- BaNiAlSi2 (space group R-3m): r²SCAN unit cell volume (hexagonal axes) 617.7 Å³, number of atoms in the cell 30